r²SCAN predicts that TiTa2Nb5 (I4/mmm) has a Ta quadrupolar coupling constant C_Q (absolute value) of 77.8 MHz and a highest NQR transition frequency for Ta of 16.7 MHz.
r²SCAN gives Sr2LaCu2GaO7 (Ima2) a La quadrupolar coupling constant C_Q (absolute value) of 60.3 MHz, a highest NQR transition frequency for La of 12.9 MHz, an EFG V_zz (Cu) of -8.55 ×10²¹ V/m², an electric field gradient asymmetry η at the copper nucleus of 0.04, a Cu quadrupolar coupling constant C_Q (absolute value) of 45.5 MHz and a highest NQR transition frequency for Cu of 22.8 MHz.
r²SCAN predicts that Sc2GaGe (P21/m) has a Ge quadrupolar coupling constant C_Q (absolute value) of 19.5 MHz and a highest NQR transition frequency for Ge of 3.24 MHz.
r²SCAN+rVV10 predicts that (C12H14N2)Cl2 (P-1) has a Cl quadrupolar coupling constant C_Q (absolute value) of 6.03 MHz and a highest NQR transition frequency for Cl of 3.02 MHz.
r²SCAN gives ZnTaNbO6 (P21212) a Nb quadrupolar coupling constant C_Q (absolute value) of 57.1 MHz and a highest NQR transition frequency for Nb of 9.45 MHz.
r²SCAN gives Ba2Ca2Ni3C5 (C2/m) a Ca quadrupolar coupling constant C_Q (absolute value) of 3.84 MHz and a highest NQR transition frequency for Ca of 0.775 MHz.
r²SCAN+rVV10 predicts that SrPtSb (I41md) has a Sb quadrupolar coupling constant C_Q (absolute value) of 49.5 MHz and a highest NQR transition frequency for Sb of 14.1 MHz.
r²SCAN predicts that arsenopyrite-type RuSbTe (P21/c) has a Sb quadrupolar coupling constant C_Q (absolute value) of 400 MHz, a highest NQR transition frequency for Sb of 118 MHz, an EFG V_zz (Te) of -15.0 ×10²¹ V/m² and an electric field gradient asymmetry η at the tellurium nucleus of 0.65.
r²SCAN+rVV10 gives C10H9BrN4S (P-1) a Br quadrupolar coupling constant C_Q (absolute value) of 557 MHz and a highest NQR transition frequency for Br of 279 MHz.
r²SCAN+rVV10 gives BaLaInS4 (P21/m) a La quadrupolar coupling constant C_Q (absolute value) of 56.9 MHz, a highest NQR transition frequency for La of 10.9 MHz, an EFG V_zz (In) of -4.76 ×10²¹ V/m², an electric field gradient asymmetry η at the indium nucleus of 0.86, an In quadrupolar coupling constant C_Q (absolute value) of 88.8 MHz and a highest NQR transition frequency for In of 13.9 MHz.
r²SCAN predicts that ordered Sr0.5Ca0.5Ge2 (Immm) has a Ca quadrupolar coupling constant C_Q (absolute value) of 1.41 MHz, a highest NQR transition frequency for Ca of 0.276 MHz, an EFG V_zz (Ge) of 8.00 ×10²¹ V/m², an electric field gradient asymmetry η at the germanium nucleus of 0.46, a Ge quadrupolar coupling constant C_Q (absolute value) of 37.9 MHz and a highest NQR transition frequency for Ge of 6.21 MHz.
r²SCAN predicts that NbNi4Ga (C2/m) has a Ga quadrupolar coupling constant C_Q (absolute value) of 17.5 MHz and a highest NQR transition frequency for Ga of 8.89 MHz.
r²SCAN gives Co2PdPt (Cmmm) a Pd quadrupolar coupling constant C_Q (absolute value) of 43.8 MHz and a highest NQR transition frequency for Pd of 12.0 MHz.
r²SCAN predicts that ordered In0.0625Ga0.875Al0.0625 (Amm2) has an Al quadrupolar coupling constant C_Q (absolute value) of 1.94 MHz and a highest NQR transition frequency for Al of 0.573 MHz.
r²SCAN+U gives double perovskite Sr2CuOsO6 a Cu quadrupolar coupling constant C_Q (absolute value) of 92.1 MHz and a highest NQR transition frequency for Cu of 46.0 MHz.
r²SCAN+U gives Li2ZnMn3O8 (P213) a Mn quadrupolar coupling constant C_Q (absolute value) of 11.6 MHz and a highest NQR transition frequency for Mn of 3.19 MHz.